{"formula": "monoclinic ScSe8Ti4", "sg": "C2", "xc": "r²SCAN", "3d orbital population per Sc atom (occupied states)": 1.7, "3d orbital population per Ti atom (occupied states)": 2.7, "occupied Ti 3d band centre relative to E_F [eV]": -2.70, "4p orbital population per Se atom (occupied states)": 4.6, "occupied Se 4p band centre relative to E_F [eV]": -3.38}
{"formula": "La2ScZn3Ga4", "sg": "C222", "case": "Sn substituting for Zn (4-fold site), 1 in 9", "xc": "HSE06", "ΔE_sub [eV]": -0.51}
{"formula": "triclinic Bi4O19Ru6", "sg": "P1", "xc": "r²SCAN", "maximum sphere-projected spin moment [μB]": 0.92}
{"formula": "c-Zr3N4", "sg": "I-43d", "xc": "r²SCAN", "bulk modulus [GPa]": 194, "experiment": "bulk modulus 219 GPa (cubic (c-Zr3N4))"}
{"formula": "monoclinic LiO7P2Sc", "sg": "P21", "case": "electron carriers", "xc": "r2SCAN + SOC", "remark": "The electrons are so heavy that they may hop rather than move in bands, which the calculation assumes", "thermoelectric power (TEP) at 900 K with doping of 1e+18 per cubic centimetre [uV/K]": -809, "thermoelectric power (TEP) at 900 K with doping of 1e+19 per cubic centimetre [uV/K]": -610, "thermoelectric power (TEP) at 900 K with doping of 1e+20 per cubic centimetre [uV/K]": -412, "thermoelectric power (TEP) at 900 K with doping of 1e+21 per cubic centimetre [uV/K]": -215}
{"formula": "orthorhombic Sc2SeSi", "sg": "Cmcm", "xc": "r²SCAN", "perceptual lightness L*": 68, "CIE a*": 4, "colour coordinate b*": 3, "metric chroma C*_ab": 5}
{"formula": "trigonal Br6CsNaNb", "sg": "P-31c", "xc": "r2SCAN+rVV10", "formation energy per atom [eV per atom]": -1.40}
{"formula": "monoclinic NbO8V3", "sg": "Cm", "xc": "r2SCAN+U", "formation energy per atom [eV per atom]": -2.62}
{"formula": "monoclinic CaCrCuTe3", "sg": "P21/m", "xc": "r2SCAN+rVV10", "mean-field critical temperature [K]": 311, "Curie-Weiss temperature θ_CW [K]": 287, "magnon bandwidth [meV]": 83, "maximum spin-wave velocity [km s⁻¹]": 5.3}
{"formula": "orthorhombic FeLa2RuSi4 (010) surface", "sg": "Amm2", "case": "8.4 Å thick film", "xc": "MACE-MPA-0 (machine-learned potential)", "surface energy γ [J m-2]": 1.44}
{"formula": "orthorhombic Mn2N3Sr", "sg": "Cmcm", "xc": "PBEsol+DMFT", "largest paramagnetic-state d-shell local moment at long times [μB]": 0.488, "maximum equal-time d-shell moment [μB]": 1.985, "effective mass enhancement": 1.554}
{"formula": "tetragonal PtTa5W4", "sg": "P4/mmm", "xc": "r²SCAN", "density of states at the Fermi energy [per eV per atom]": 0.57}
{"formula": "trigonal ordered RePtSe2.5Te1.5", "sg": "P3m1", "xc": "rVV10", "density of electronic states g(E) within roughly 0.4 eV on either side of the Fermi level [states/eV per atom]": 0.603, "electron spin polarization in an energy window around E_F [%]": 13.08}
{"formula": "antifluorite Mg2Pb", "case": "electron carriers", "xc": "r2SCAN + SOC", "remark": "The undoped crystal's own electrons and holes change the coefficient by 10 μV/K or more up to 10²⁰ per cm³ at 300 K, up to 10²⁰ at 600 K and up to 10²⁰ at 900 K, and the second set's often at heavier doping and lower temperature too. Those values hang on the overlap, and on giving electrons and holes the same relaxation time. r2SCAN can close a real gap. HSE06 gives these bands no gap", "max. power factor/τ (Seebeck magnitude ≥ 100 μV/K, T = 600 K) [×10¹⁰ W/(m K² s)]": 63}
{"formula": "tetragonal Pd9ZnZr2", "sg": "P4/mmm", "xc": "r²SCAN", "principal EFG component V_zz at the Zr site [×10²¹ V/m²]": -0.03, "principal EFG component V_zz at the Zn site [×10²¹ V/m²]": 0.48, "EFG asymmetry (Zn)": 0.00, "magnitude of the Zn quadrupole coupling constant [MHz]": 1.43, "highest zero-field quadrupole resonance frequency of the Zn nuclei [MHz]": 0.428}
{"formula": "tetragonal ordered CdSe0.25S0.75", "sg": "I-42m", "xc": "HSE06", "total magnetic moment per atom [μB/atom]": 0.00}